Computed values

| Formula | Method | Remark | Result |
|---|---|---|---|
| orthorhombic perovskite-structured LaInO3(001) with a Sn(100) overlayer | r2SCAN+rVV10 | this method failed a lab check: a work of adhesion's change between two substrates | interfacial work of separation 0.90 J m-2; work of adhesion (lesser of the work of separation and twice the metal surface energy) 0.90 J m-2; equilibrium wetting angle θ_eq 59 ° |
| Co(0001) on HfC(001) (rock salt structure) | r2SCAN+rVV10 | - | interfacial work of separation 3.00 J m-2; work of adhesion (lesser of the work of separation and twice the metal surface energy) 3.00 J m-2; equilibrium wetting angle θ_eq 80 °; interfacial separation 1.86 Å |
| LiBr(100)/SrMg2As2(0001) interface | r2SCAN+rVV10 | - | interfacial work of separation 0.467 J m-2; minimum distance across the interface d_min 2.68 Å; interface dipole potential step ΔV -0.231 eV |
| TlSe(100)/Ba2ZnN2(110) interface | r2SCAN+rVV10 | - | interfacial work of separation 0.705 J m-2; minimum distance across the interface d_min 1.93 Å; interface dipole potential step ΔV 2.11 eV |
| X1 oxyorthosilicate-structured La2SiO5(−101) with an Au(001) overlayer | r2SCAN+rVV10 | this method failed a lab check: a work of adhesion's change between two substrates | interfacial work of separation 0.81 J m-2; work of adhesion (lesser of the work of separation and twice the metal surface energy) 0.81 J m-2; equilibrium wetting angle θ_eq 115 ° |
| TiCoSb(110)/cubic GeTe(110) interface | r2SCAN+rVV10 | - | interfacial work of separation 2.03 J m-2; minimum distance across the interface d_min 2.46 Å; interface dipole potential step ΔV -0.52 eV |
| Nb2O5(100)/AlInN2(010) [wurtzite (10-10)] interface | r2SCAN+rVV10 | - | interfacial work of separation 1.27 J m-2; minimum distance across the interface d_min 2.10 Å; interface dipole potential step ΔV 1.41 eV |
| hexagonal YSi2(10-11)/ThNi2(10-11) interface | r2SCAN+rVV10 | - | interfacial work of separation 2.81 J m-2; minimum distance across the interface d_min 2.27 Å; work function of the film minus that of the substrate 0.74 eV |
| Al(111)/Nb2B3(010) interface, lattice match 2 | r2SCAN+rVV10 | - | interfacial work of separation 3.49 J m-2; minimum distance across the interface d_min 2.51 Å; work function of the film minus that of the substrate -0.0542 eV |
| Fm-3m Na2Se(111) on P63mc CdS(0001)A | r2SCAN+rVV10 | - | interfacial work of separation 0.708 J m-2; minimum distance across the interface d_min 2.77 Å; interface dipole potential step ΔV -1.95 eV |
| rhombohedral perovskite-structured LaAlO3(10−14) with a NiAl(110) overlayer | r2SCAN+rVV10 | this method failed a lab check: a work of adhesion's change between two substrates | interfacial work of separation 1.11 J m-2; work of adhesion (lesser of the work of separation and twice the metal surface energy) 1.11 J m-2; equilibrium wetting angle θ_eq 116 ° |
| TiAl3(001)/cubic TaN(100) interface | r2SCAN+rVV10 | - | interfacial work of separation 3.04 J m-2; minimum distance across the interface d_min 2.00 Å; work function of the film minus that of the substrate 1.18 eV |
| Fm-3m Co(100) on Immm Ti3B4(001) | r2SCAN+rVV10 | - | interfacial work of separation 3.87 J m-2; minimum distance across the interface d_min 2.27 Å; work function of the film minus that of the substrate 0.60 eV |
| MoN(10-10)/WC(10-10) interface | r2SCAN+rVV10 | - | interfacial work of separation 4.13 J m-2; minimum distance across the interface d_min 2.03 Å |
| rhombohedral GeTe(11-20)/TiO2(110) [P42/mnm] interface | r2SCAN+rVV10 | - | interfacial work of separation 0.38 J m-2; minimum distance across the interface d_min 1.91 Å; interface dipole potential step ΔV -0.25 eV |
| La2Si2O7(001)/LaAsTe(100) interface | r2SCAN+rVV10 | - | interfacial work of separation 1.03 J m-2; minimum distance across the interface d_min 2.36 Å; interface dipole potential step ΔV 1.49 eV |
| Cmcm La3TaO7(001) on F-43m BeTe(100) | r2SCAN+rVV10 | - | interfacial work of separation 1.64 J m-2; minimum distance across the interface d_min 1.52 Å; interface dipole potential step ΔV -3.74 eV |
| LiCl(100)/hexagonal CdSe(11-20) interface | r2SCAN+rVV10 | - | interfacial work of separation 0.225 J m-2; minimum distance across the interface d_min 2.86 Å; interface dipole potential step ΔV 0.0605 eV |
| PtTe(0001)/Nb3Al2C(110) interface | r2SCAN+rVV10 | - | interfacial work of separation 1.51 J m-2; minimum distance across the interface d_min 2.62 Å; work function of the film minus that of the substrate 0.72 eV |